DFT results

Calculations on TmPd2Sn in Fm-3m with r2SCAN yield a DOS(E$_F$) of 0.42 per eV per atom.

With r2SCAN, we obtain for Co₂RuInN in P4/mmm, #123 a DOS(E$_F$) of 0.37 per eV per atom.

Calculations on Sc$_3$MgGa$_{12}$ in P4/mmm, tetragonal with r2SCAN yield a DOS(E$_F$) of 0.43 per eV per atom.

With r2SCAN, we obtain for ScPdAg in Cmcm a DOS(E$_F$) of 0.51 per eV per atom.

With r2SCAN, we obtain for BaMg$_4$Zn$_2$ in Cmmm, orthorhombic a DOS(E$_F$) of 0.58 per eV per atom.

Calculations on La8Fe2Co in P-1 with r2SCAN yield a DOS(E$_F$) of 0.82 per eV per atom.

With r2SCAN, we obtain for Ba$_2$Au$_6$ZnSn in C2/m, monoclinic a DOS(E$_F$) of 0.31 per eV per atom.

With r2SCAN+rVV10, we obtain for GaNb$_2$Te$_4$ in C2/m, monoclinic a DOS(E$_F$) of 0.37 per eV per atom.

Calculations on Ba$_2$PdCu$_3$Sb$_4$ in P-4m2, tetragonal with r2SCAN yield a DOS(E$_F$) of 0.39 per eV per atom.

With r2SCAN+rVV10, we obtain for Eu2OI2 in Ibam a DOS(E$_F$) of 0.13 per eV per atom.

With r2SCAN, we obtain for Sc$_2$AsTe in R3m, rhombohedral a DOS(E$_F$) of 0.58 per eV per atom.

Calculations on CoPt$_4$Cu in P4/mmm, tetragonal with r2SCAN yield a DOS(E$_F$) of 0.75 per eV per atom.

With r2SCAN, we obtain for Cr2FeRh9 in P4/mmm a DOS(E$_F$) of 0.85 per eV per atom.

Calculations on WRhIr4 in Cmmm with r2SCAN yield a DOS(E$_F$) of 0.56 per eV per atom.

Calculations on Y$_5$NiGa$_2$ in Pbam, orthorhombic with r2SCAN yield a DOS(E$_F$) of 0.78 per eV per atom.

Calculations on TiTaNiPd in P4mm, tetragonal with r2SCAN yield a DOS(E$_F$) of 0.49 per eV per atom.

Calculations on VRuIrGa in F-43m, cubic with r2SCAN yield a DOS(E$_F$) of 0.68 per eV per atom.

Calculations on SrMg$_4$Al in Pmma, orthorhombic with r2SCAN yield a DOS(E$_F$) of 0.34 per eV per atom.

With r2SCAN+rVV10, we obtain for La$_4$BiTe$_3$ in I4/mmm, tetragonal a DOS(E$_F$) of 0.57 per eV per atom.

Calculations on MnIr$_2$ in Cm, monoclinic with r2SCAN yield a DOS(E$_F$) of 0.64 per eV per atom.

Calculations on Zr$_2$Ta in Cm, monoclinic with r2SCAN yield a DOS(E$_F$) of 1.28 per eV per atom.

Calculations on BaCo2In3 in Cmcm with r2SCAN yield a DOS(E$_F$) of 0.57 per eV per atom.

With r2SCAN, we obtain for Ba$_3$MgGa$_2$ in P2$_1$/c, monoclinic a DOS(E$_F$) of 0.61 per eV per atom.

With r2SCAN, we obtain for Lu$_3$Ru$_2$Hg in P4/mmm, tetragonal a DOS(E$_F$) of 0.55 per eV per atom.

Calculations on MgIrBi in F-43m with r2SCAN yield a DOS(E$_F$) of 0.65 per eV per atom.

With r2SCAN, we obtain for Y$_{11}$Sn$_{10}$ in I4/mmm, tetragonal a DOS(E$_F$) of 0.59 per eV per atom.

Calculations on Mg$_2$ScTa$_3$N$_6$ in C2/m, monoclinic with r2SCAN yield a DOS(E$_F$) of 0.30 per eV per atom.

Calculations on K₄Pa₃USe₈ in R-3m, #166 with r2SCAN+rVV10 yield a DOS(E$_F$) of 0.37 per eV per atom.

With r2SCAN, we obtain for PtV$_4$S$_8$ in P6$_3$/mmc, hexagonal a DOS(E$_F$) of 0.40 per eV per atom.

Calculations on TaPd2Pt5 in I4/mmm with r2SCAN yield a DOS(E$_F$) of 0.91 per eV per atom.

With r2SCAN, we obtain for Ca2Au3In4Si2 in Cmmm a DOS(E$_F$) of 0.35 per eV per atom.

With r2SCAN, we obtain for Y$_3$Al$_4$Si$_6$ in P-3m1, trigonal a DOS(E$_F$) of 0.30 per eV per atom.